Calculated properties

r2SCAN run on Mg2NbNi3Sb3 in Cc finished: bulk over shear modulus = 1.56, longitudinal sound speed = 5.43 km/s, transverse sound speed = 3.19 km/s, mean sound speed = 3.53 km/s, Debye temperature = 401 K, minimum lattice thermal conductivity = 0.95 W/(m K)